Calculated properties

1. Sr$_{2}$SiO$_{4}$ in #70: AM05 unit-cell volume (Z = 8) 846.1 Å³
2. Ca8Pd in Fm-3m: PET-OMat-S (machine-learned potential) volume of the conventional unit cell (36 atoms) 1418 Å³, volume per atom 39.39 Å³